Au₂SnSb (Fd3̄m); r2SCAN meta-GGA; total energy with respect to the R3̄m-ordered phase: 0.544 meV/atom